Simulation summary

In3Se2S in #12
functional: rVV10
calculated largest Eg near the Fermi energy: 0.761 eV
calculated HOMO-LUMO energy gap ΔEHL: 0.761 eV